{"compound": "NaCa4LaN2", "space_group": "No. 166", "method": "PET-MAD, harmonic, at constant volume, on a structure that the potential relaxed and DFT didn't", "constant-volume heat capacity CV at 298 K (MLIP, harmonic approximation) [J/(mol K)]": 184.0}
{"compound": "Nb6Sn2B", "space_group": "No. 189", "system": "element: Sn", "method": "a learned potential, harmonic, at constant volume, on a structure that the potential relaxed and DFT didn't", "constant-volume heat capacity CV at 298 K (MLIP, harmonic approximation) [J/(mol K)]": 202.5}
{"compound": "ScMoO4", "space_group": "C2/m", "method": "a learned potential, harmonic, at constant volume, on a structure that the potential relaxed and DFT didn't", "constant-volume heat capacity CV at 298 K (MLIP, harmonic approximation) [J/(mol K)]": 110.4}
{"compound": "La2CBr", "space_group": "P63/mmc", "method": "a learned potential, harmonic, at constant volume, on a structure that the potential relaxed and DFT didn't", "constant-volume heat capacity CV at 298 K (MLIP, harmonic approximation) [J/(mol K)]": 92.8}
{"compound": "Gd2BeO4", "space_group": "No. 14", "method": "a learned potential, harmonic, at constant volume, on a structure that the potential relaxed and DFT didn't", "constant-volume heat capacity CV at 298 K (MLIP, harmonic approximation) [J/(mol K)]": 129.5}